crystal  symmetry  functional  result
In4AlP4Sb  R3m  PBEsol  unit-cell volume (hexagonal axes) 780.3 Å³; number of formula units Z 3
PtGe2SeTe2  Imm2  r²SCAN  volume of the unit cell (12 atoms) 305.0 Å³; volume per atom 25.41 Å³
Ti3AlN2  P63/mmc  SevenNet-l3i5 (machine-learned potential)  volume of the unit cell (Z = 2) 143.9 Å³
potassium lanthanum fluoride (KLaF4)  I4_1/amd  r²SCAN  volume of the unit cell (24 atoms) 408.0 Å³
fcc gold  -  vdW-DF2  unit cell volume 82.81 Å³; number of atoms in the cell 4; volume per atom 20.70 Å³
Y4Pt4GaSn  P4/m  PET-OMAD-S (machine-learned potential)  unit cell volume 209.3 Å³; number of formula units Z 1; volume per atom 20.93 Å³
PtNiCu2  P4/mmm  r2SCAN+rVV10  volume of the conventional unit cell 48.39 Å³; number of formula units Z 1; volume per atom 12.10 Å³
BaSrZn6In  P3m1  PBEsol  unit cell volume (Z = 1) 191.2 Å³
YCuSTe  P2_1/c  PET-MAD-S 1.6+D3(BJ) (machine-learned potential)  volume of the conventional unit cell 339.4 Å³; number of atoms in the cell 16
Na4CaCd12In12  I-43m  r²SCAN  unit cell volume (Z = 2) 1398 Å³
SnSi5C2Ge4  Pm  PET-OMAD-S (machine-learned potential)  unit cell volume 210.0 Å³; number of formula units Z 1; volume per atom 17.50 Å³
Te2Se  P-3m1  r2SCAN+rVV10  cell volume V 84.96 Å³; number of atoms in the cell 3